Simulation summary

Q: What does BSE on r²SCAN give for K4Ti2(O2)2F8·H2O [C2/c]?
A: The X-ray linear dichroism (XLD) at the oxygen K edge is 15.00 Mb and the BSE core-exciton binding energy of the first O K-edge peak is 4.3 eV.

Task: estimate the r²SCAN+U+rVV10 result for C$_{4}$H$_{12}$CoO$_{9}$ [Cc].
Answer: O 2p PDOS per atom integrated over occupied states 4.9 and normalized first moment of the occupied O 2p projected density of states about the VBM -4.04 eV